DFT results

[r²SCAN+D3(BJ)] GaGeSbSe in P3m1: volume of the conventional unit cell = 109.0 Å³, number of formula units Z = 1
[DFT (PBEsol)] HfPd2Zr3 in P4mm: volume of the conventional unit cell (6 atoms) = 115.6 Å³, volume per atom = 19.26 Å³
[DFT (PBEsol)] CsMgZn3As3 in Pmm2: volume of the conventional unit cell (8 atoms) = 187.0 Å³
[SevenNet-0 (machine-learned potential)] Zr2SiGeO8 in Cm: volume of the conventional unit cell = 314.4 Å³, number of formula units Z = 2
[DFT (r2SCAN)] FeMnN2 in I-42d: volume of the conventional unit cell = 172.5 Å³, number of atoms in the cell = 16
[r²SCAN+rVV10] FrCl3 in Pnma: volume of the conventional unit cell = 546.9 Å³, number of formula units Z = 4
[DFT (r2SCAN)] zirconium monoboride in R-3m: volume of the conventional unit cell (hexagonal axes, 12 atoms) = 166.9 Å³
[DFT (r2SCAN)] In3Pt7 in C2/m: volume of the conventional unit cell (20 atoms) = 331.1 Å³
[HSE06+D3(BJ)] C4H9N7 in P2_1/m: volume of the conventional unit cell = 366.4 Å³, number of atoms in the cell = 40
[DFT (r2SCAN)] CuHfPt in P-62m: volume of the conventional unit cell = 148.0 Å³, number of atoms in the cell = 9
[r²SCAN+rVV10] C14Cs2Te3 in P1: volume of the conventional unit cell (19 atoms) = 397.3 Å³
[DFT (PBEsol)] HfSnTe4 in I-4: volume of the conventional unit cell = 432.4 Å³, number of atoms in the cell = 12
[DFT (PBEsol)] scotlandite (lead sulphite): volume of the conventional unit cell (Z = 2) = 144.5 Å³
[LAK] strontium dioxide in I4/mmm: volume of the conventional unit cell = 85.68 Å³, number of formula units Z = 2
[SevenNet-l3i5 (machine-learned potential)] NPdZn3 in Pm-3m: volume of the conventional unit cell (Z = 1) = 68.24 Å³
[DFT (r2SCAN)] CrV3S6 in P1: volume of the conventional unit cell = 172.2 Å³, number of atoms in the cell = 10